Simulation summary

r2SCAN with HSE06 band edges run on Al2Cu2SSe3 (space group C2, No. 5), missing S atom finished: (2+/0) level relative to the valence band maximum = 0.34 eV, (2+/0) level's depth below the conduction band minimum = 2.12 eV, (0/-) level relative to the valence band maximum = 1.84 eV, (0/-) level's depth below the conduction band minimum = 0.62 eV, (-/2-) level relative to the valence band maximum = 2.38 eV, (-/2-) level's depth below the conduction band minimum = 0.08 eV
HSE06+SOC run on yttrium indium titanium sulfide (Y3In3TiS8) (space group R-3m, No. 166) finished: thermopower S (undoped, a direction, 300 K) = -101 uV/K, thermopower S (undoped, a direction, 600 K) = -53 uV/K, thermopower S (undoped, a direction, 900 K) = -15 uV/K, intrinsic S_cc(300 K) = 527 uV/K, intrinsic S_cc(600 K) = 354 uV/K, intrinsic S_cc(900 K) = 278 uV/K